* CdMg2S3 in Fdd2: HSE06 hybrid DFT computed VBM–CBM gap 3.6 eV
* Ni2Pd2CoFe5 in P4/mmm, biaxial ε_∥ = +1%, (001) plane: r2SCAN meta-GGA computed VBM–CBM gap 0.0 eV
* ZnNiV2Ti2 in I-4m2: HSE06 hybrid DFT computed VBM–CBM gap 0.0 eV
* RbPbPrBr6 in P-31c: HSE06 hybrid DFT (remark: 4f levels left out) computed VBM–CBM gap 4.9 eV